Simulation summary

With r²SCAN+rVV10, we obtain for AgSn3Se4 (Cmmm) an elastic shear modulus of 23 GPa and a Young's modulus of elasticity of 61 GPa.

Calculations on C12H8O4 (P-1) with r²SCAN+rVV10 yield an E_form of -0.4 eV/atom.

Calculations on SrMg9Ag2 (I4_1/amd) with r2SCAN yield a crystallographic density Dx of 3.10 g/cm3, an energy relative to the most stable decomposition products of -1 meV per atom, an E_coh per atom of 2.04 eV/atom and a density of states at the Fermi level of 0.48 per eV per atom.

Calculations on RbCrSe2 (R-3m) with PBEsol yield a me* of 0.35 m_0.